CoLa2Ge in R3m by GGA-PBEsol => lowest optical phonon at the zone centre (negative if imaginary) 77.31 cm⁻¹
B1 NbC by r²SCAN => plasma energy 7.7 eV, root mean square Fermi speed 0.85 ×10⁶ m/s, coupling weighted logarithmic mean phonon energy 25 meV, coupling weighted root mean square phonon energy 37 meV, lambda times mean square phonon energy 1400 meV², phonon energy below which half of lambda lies 20 meV
Ti6Mn5Si in Pmmn, (001) surface, ending in 2 Ti over 2 Mn and, on the other side, ending in Mn over Ti2Si by r²SCAN => mean surface energy 1.89 J/m², mean tensile surface stress averaged over directions 0.0 N/m
TaCrMg2N4 in P2/m by r²SCAN => cohesive energy with spin-orbit coupling 5.40 eV/atom
MnCr2WO8 in Cmmm by r2SCAN+U => electron effective mass 1.50 electron masses
Cu9Mg2Sc in R-3m by r²SCAN => width of hyperbolic range 0.00 eV, mean interband ε2 from 800 to 2500 nm 42
Ba3Cu2O4F2 in I4/mmm by r²SCAN => mean phonon frequency (Ba) 111 cm-1, mean phonon frequency (Cu) 209 cm-1, mean phonon frequency (O) 338 cm-1, mean phonon frequency (F) 173 cm-1
RhFeZnO4 in Imma by r2SCAN+U => magnetic moment 0.00 μB per atom
CsBrCl in I4/mmm by r2SCAN+rVV10 => quadrupole coupling size (Br) 650 MHz, highest NQR line (Br) 325 MHz, field gradient Vzz (Cl) 8.79 ×10²¹ V/m², field gradient's asymmetry (Cl) 0.00, quadrupole coupling size (Cl) 17.4 MHz, highest NQR line (Cl) 8.68 MHz
RuMg2LiH7 in P63/mmc, V(H), Wyckoff position 2c (1/3, 2/3, 0.25), in equilibrium with the host's decomposition products by r2SCAN with HSE06 band edges (remark: further charges may be stable) => formation energy with Fermi level at valence band top (charge +1) -2.49 eV, formation energy with Fermi level at valence band top (charge 0) 0.89 eV, formation energy with Fermi level at valence band top (charge -1) 4.57 eV
Sn4RbCsBr10 in I422 by HSE => volume 35.9 Å³ per atom
pyrochlore Hg2Sb2O7 by r²SCAN => static dielectric constant 14.0